Computed values

According to r²SCAN+D3, non-crystalline As-Se-S-Ge (36.8 at.% Se, 9.2 at.% S and 5 at.% Ge, balance As) (remark: a learned potential made the glass) has a formation energy per atom of -0.024 eV/atom.
At the r²SCAN+D3 level, non-crystalline Se-Sb-S-Si (12 at.% Sb, 10.5 at.% S and 7 at.% Si, balance Se) (remark: a learned potential made the glass; the network and its density may be an artifact of the potential) shows a formation energy per atom of -0.099 eV/atom.